Calculated properties

- Si2CN4 (Aea2), uniaxial [100] strain of +2.4%, laterally clamped: DFT (r2SCAN) lowest zone-center optical phonon frequency (negative if imaginary) 113.7 cm^-1
- TiAsTe (Immm), neutral Te vacancy, Te-rich: DFT (r2SCAN) formation energy 1.96 eV
- Al9Ru2Ca (P6/mmm): DFT (r2SCAN) absolute value of the nuclear quadrupole coupling constant of ruthenium 79.9 MHz, maximum ruthenium nuclear quadrupole resonance (NQR) frequency 24.0 MHz
- L10 PtNi: DFT (r2SCAN) formation energy per atom -0.13 eV/atom; vs observed: Pt0.5Ni0.5 (alloy, Fm-3m): formation enthalpy = -9.264 kJ/mol (298 K, solid solution, from solid Pt and Ni)
- Al4InAgTe8 (C2), gap: HSE06, wavelength: 193, period: 100, width: 30, height: 150: an index that was given by hand (remark: with an index that was given by hand) ER of the wire-grid polarizer (WGP) at 193 nm 19.1 dB, WGP transmittance at 193 nm 29 %, real part of the film's complex refractive index at 193 nm 1.55, optical constant k of the film at 193 nm 2.10
- InGeTe2 (R-3m): hybrid DFT (HSE06) lowest zone-center optical phonon frequency (negative if imaginary) 38.51 cm^-1
- ordered ZnSe0.5Te0.5 (Pmm2): DFT (r2SCAN) theoretical minimum direct energy gap 1.530 eV; vs observed: ZnSe0.5Te0.5 (alloy, F-43m): band gap = 2.3 eV
- BaAgBi (P-6m2): hybrid DFT (HSE06) theoretical band gap with SOC 0.00 eV
- Sn2PtCa (P21/m): DFT (r2SCAN) unscreened plasma frequency 4.49 eV, rms electron group velocity at EF 7.04 ×10⁵ m/s, ρ0 × λ 18.0 ×10⁻¹⁶ Ω m², smallest intraband plasma frequency 3.48 eV, largest principal plasma frequency 5.04 eV, ρλ product along the best axis 14.4 ×10⁻¹⁶ Ω m²
- InAgSb2 (Pmm2): DFT (PBEsol) lowest zone-center optical phonon frequency (negative if imaginary) -41.33 cm^-1
- Ni4Co2Fe3Mn3 (P4mm): DFT (r2SCAN) formation energy per atom -0.18 eV/atom
- Mg2Au9 (C2/m), (001) surface, 6.2 Å film: SevenNet-0 (machine-learned potential) surface energy per unit area 0.84 J/m²